Computed values

1. La2SrO4 in No. 227, point defect Y_{Sr}, at the allowed chemical potentials that minimize its formation energy: r²SCAN with HSE06 band edges (remark: further charges may be stable) formation energy (EF = Eg/2) -0.95 eV
2. Al2(AsO4)(OH)3 in C2/m: r2SCAN mean atomic volume 10 Å^3/atom